First-principles data

SCAN+rVV10 gives MoInO4 in C2/c, #15 a density of states within about 0.4 eV of the Fermi energy of 0.407 states/eV per atom.
DFT-r2SCAN predicts that Na3ScBr6 in P-31c, #163 has a formation energy of -1.87 eV per atom.
DD-RSH-CAM gives Ba-site K in BaB2Se4 in Cc, #9 (remark: further charges may be stable) an acceptor ionization energy (0/1-) of 0.55 eV and a (0/1-) thermodynamic transition level below the conduction band edge of 2.89 eV.
r2SCAN+rVV10 predicts that an I4_1/amd Mo2N(101)/P6_3/mmc GaSe(0001) junction (remark: this method failed a lab check: work of separation) has a work of separation (WoS) of 1.42 J/m2.
r2SCAN+U gives Li2MgVO4 in P2/m, #10 an electron effective mass at 12° from [10−1] of 3.0 m_0, an electron effective mass at 12° from [101] of 7.3 m_0 and an electron m* (∥ b) of 11 m_0.
r2SCAN+rVV10 predicts that Li3CuAt4 in I-42m, #121 has an energy above hull (E_hull) of 37 meV/atom, a ρ of 5.68 g cm⁻³ and a formation enthalpy with spin-orbit coupling of -0.709 eV per atom.
DFT-HSE06 predicts that InGa2B2P5 in R3m has a calculated smallest valence-to-conduction band gap at the same k-point of 0.860 eV.
DFT-PBEsol predicts that Nb3V3IrAu in R3, #146 has an aggregate compressional wave velocity VP of 5.601 km s⁻¹, a transverse acoustic velocity vT in polycrystalline form of 2.909 km s⁻¹ and a θD from the mean sound velocity of 390.3 K.
DFT-r2SCAN gives Mg2ZnAl2 in C2/c, #15 a shortest Zn–Zn distance of 2.46 Å, a minimum zinc–aluminum bond distance d_min of 2.60 Å and a minimum magnesium–zinc bond distance d_min of 2.86 Å.
DFT-r2SCAN gives Fe2Rh5Al in Pbam, #55 a net magnetization of 1.21 μB per atom.
DFT-r2SCAN predicts that La2ScRh3Sb4 in P-4m2 has an EFG tensor eigenvalue Vzz for La of 2.84 ×10²¹ V/m², a La-site field-gradient asymmetry parameter of 0.29, an abs(CQ) for La of 14.1 MHz, a highest zero-field quadrupole resonance frequency of the La nuclei of 3.01 MHz, an EFG tensor eigenvalue Vzz for Sc of 0.51 ×10²¹ V/m² and a Sc-site field-gradient asymmetry parameter of 0.00.
DFT-HSE06 predicts that Sr3CaS3O in Amm2, #38 has a me* of 0.53 m_0.
r2SCAN+rVV10 gives ordered Zr0.5Ti0.5Te2 in P2/m, #10 a net magnetization of 0.00 μB per atom.
DFT-r2SCAN predicts that VW3Mo8 in Immm has a volume-normalized absorption cross section of a small nanosphere in water (400–700 nm) of 9.5 μm²/μm³ and a volume-normalized absorption cross section of a small nanosphere in water (700–1350 nm) of 4.3 μm²/μm³.
DFT-r2SCAN gives Sc6Sn2ON in Fm-3m, #225 an average Bader volume per Sc atom of 12.0 Å^3, an average Bader volume per Sn atom of 38.1 Å^3, an average Bader volume per O atom of 12.5 Å^3 and an average Bader volume per N atom of 14.4 Å^3.
r2SCAN+U gives CuZn(SO4)2 in P2_1/c, #14 a net magnetization of 0.00 μB per atom.
DFT-PBEsol predicts that Ba4Mg2PdAuSn4 in Imm2, #44 has a lowest q = 0 optical phonon frequency ν_opt (minus sign if imaginary) of 34.87 cm-1.
DFT-HSE06 gives NdAlH6 in R-3m, #166 (remark: 4f levels left out) a calculated VBM–CBM gap of 3.00 eV.
PET-OMat-S (machine-learned potential) predicts that Sr4PdCuZn2 in P-6, #174 has a bulk modulus K of 25 GPa.
SevenNet-l3i5 (machine-learned potential) predicts that SnGaBr5 in Immm, #71 has a volume per atom of 35.3 Å^3/atom.
r2SCAN+rVV10 predicts that ZnInI3 in Pmma, #51 has a bulk modulus K of 14 GPa.
r2SCAN+rVV10 gives NaTmBr4 in P2/m a volume per atom of 30.7 Å^3/atom.
r2SCAN+rVV10 gives CdBe4Te5 in I-4m2, #119 a m*_DOS (electrons) of 0.71 m_0, a Nc at 300 K of 1.5e+19 cm^-3, a gap to the next-higher conduction band of 0.27 eV, an effective mass of holes of 0.58 m_0, a mdh* of 1.3 m_0 and an effective DOS Nv (T = 300 K) of 3.8e+19 cm^-3.
DFT-r2SCAN gives HP-LaPdSn(11-21) a surface energy γ of 0.96 J/m2.